DFT results

At the PBEsol level, zircon-type YAsO4 in I41/amd, #141 shows an elastic stiffness coefficient c33 of 318.4 GPa, an elastic stiffness coefficient c44 of 62.08 GPa, a Voigt-Reuss-Hill Poisson ratio ν_VRH of 0.318, a longitudinal sound velocity vl (polycrystalline) of 6.637 km s⁻¹, a vt (polycrystal) of 3.429 km s⁻¹ and an elastic Debye temperature θD of 485.0 K. At the PBEsol level, LiYS2 in R-3m, #166 shows an elastic stiffness coefficient c33 of 77.51 GPa, an elastic stiffness coefficient c44 of 24.65 GPa, a Voigt-Reuss-Hill Poisson ratio ν_VRH of 0.241, a longitudinal sound velocity vl (polycrystalline) of 5.332 km s⁻¹, a vt (polycrystal) of 3.113 km s⁻¹ and an elastic Debye temperature θD of 381.3 K. At the PBEsol level, ordered ZnS0.5Te0.5 in R3m, #160 (+0.75% (0001) biaxial strain) shows an elastic stiffness coefficient c33 of 112.2 GPa, an elastic stiffness coefficient c44 of 23.73 GPa, a total energy per atom referenced to zero strain of 0.577 meV per atom, an average in-plane stress (tensile positive) of 0.864 GPa, a Voigt-Reuss-Hill Poisson ratio ν_VRH of 0.297 and a longitudinal sound velocity vl (polycrystalline) of 4.304 km s⁻¹. According to LDA, ordered Ga0.5Al0.5As in P3m1, #156 has an elastic stiffness coefficient c33 of 159.1 GPa, an elastic stiffness coefficient c44 of 34.90 GPa, a Voigt-Reuss-Hill Poisson ratio ν_VRH of 0.256, a Vickers hardness HV from an empirical formula of 6.516 GPa, a longitudinal sound velocity vl (polycrystalline) of 5.349 km s⁻¹ and a vt (polycrystal) of 3.064 km s⁻¹. According to PBEsol, InCuS2 in P3m1, #156 has an elastic stiffness coefficient c33 of 139.9 GPa, an elastic stiffness coefficient c44 of 12.91 GPa, a Voigt-Reuss-Hill Poisson ratio ν_VRH of 0.405, a longitudinal sound velocity vl (polycrystalline) of 4.506 km s⁻¹, a vt (polycrystal) of 1.801 km s⁻¹ and an elastic Debye temperature θD of 228.0 K. Measurements on InCuS2 (I-42d) find a Debye temperature of 264 K (bulk). At the PBEsol level, hexagonal Y2O2S in P-3m1, #164 shows an elastic stiffness coefficient c33 of 208.7 GPa, an elastic stiffness coefficient c44 of 82.53 GPa, a Voigt-Reuss-Hill Poisson ratio ν_VRH of 0.269, a longitudinal sound velocity vl (polycrystalline) of 6.633 km s⁻¹, a vt (polycrystal) of 3.730 km s⁻¹ and an elastic Debye temperature θD of 490.2 K. At the PBEsol level, BaGaSnH in P3m1, #156 shows an elastic stiffness coefficient c33 of 49.48 GPa, an elastic stiffness coefficient c44 of 34.51 GPa, a Voigt-Reuss-Hill Poisson ratio ν_VRH of 0.194, a longitudinal sound velocity vl (polycrystalline) of 3.817 km s⁻¹, a vt (polycrystal) of 2.353 km s⁻¹ and an elastic Debye temperature θD of 270.8 K. At the PBEsol level, In2AlAs3 in P-3m1, #164 shows an elastic stiffness coefficient c33 of 96.14 GPa, an elastic stiffness coefficient c44 of 37.30 GPa, a Voigt-Reuss-Hill Poisson ratio ν_VRH of 0.355, a longitudinal sound velocity vl (polycrystalline) of 4.150 km s⁻¹, a vt (polycrystal) of 1.969 km s⁻¹ and an elastic Debye temperature θD of 238.6 K.